Calculated properties

Compound & Space group & Case & Functional & E_vac − E_F [eV] \\
\hline
Hf₃NP & Cmcm & (131) face & DFT (r2SCAN) & 3.53 \\